DFT results

We ran PBEsol on NbO2 (space group I41/amd) (remark: doubtful) and found that its volume of the unit cell (Z = 4) is 139.6 Å³.
We ran LDA on GeS2 (space group Pa-3) and found that its volume of the unit cell is 214.2 Å³, its number of formula units Z is 4 and its volume per atom is 17.85 Å³.
We ran SevenNet-l3i5 (machine-learned potential) on CsCl-type AuLi and found that its volume of the unit cell (2 atoms) is 30.89 Å³.
When Pb2Ni2ZrSc (space group R3m) is calculated with r2SCAN, the volume of the unit cell (hexagonal axes, Z = 3) is 359.3 Å³.
When InSbO4 (space group I-4) is calculated with MACE-MPA-0 (machine-learned potential) (remark: doubtful: it relaxed to a cell whose proportions differ from the given one's by over 8%), the volume of the unit cell is 268.7 Å³ and the number of atoms in the cell is 12.
We ran PET-OMAD-S (machine-learned potential) on ordered Ti0.5Hf0.5S2 (space group Cmmm) and found that its volume of the unit cell (12 atoms) is 246.0 Å³.
When PbZr2Ho (space group Cmcm) is calculated with r2SCAN, the volume of the unit cell is 415.0 Å³, the number of formula units Z is 4 and the volume per atom is 25.94 Å³.
When Lu7CsSe11 (space group Cmce) is calculated with PBE0, the volume of the unit cell is 4402 Å³ and the number of atoms in the cell is 152.
When HgBiS2Cl (space group Pnma) is calculated with r²SCAN+rVV10, the volume of the unit cell (20 atoms) is 479.0 Å³.
We ran PBEsol on VZnO3 (space group Cmcm) and found that its volume of the unit cell is 276.4 Å³ and its number of atoms in the cell is 20.
When PdV (space group P2/m) is calculated with SevenNet-l3i5 (machine-learned potential), the volume of the unit cell (Z = 1) is 28.30 Å³.
We ran PBE on PbRe2O6 (space group R-3m) and found that its volume of the unit cell (hexagonal axes, Z = 9) is 1103 Å³.